PET-MAD-S 1.6 (machine-learned potential) run on InAlSbAs (space group P3m1) finished: cell volume V (4 atoms) = 115.7 Å³, volume per atom = 28.92 Å³
r2SCAN+rVV10 run on H2Se4O9 (space group No. 2) finished: unit cell volume (30 atoms) = 412.5 Å³
DFT (r2SCAN) run on V2Rh3Pt4 (space group C2/m) finished: cell volume V = 255.8 Å³, number of atoms in the cell = 18
DFT (PBE) run on In4As3P (space group P-43m) finished: cell volume = 230.3 Å³, number of atoms in the cell = 8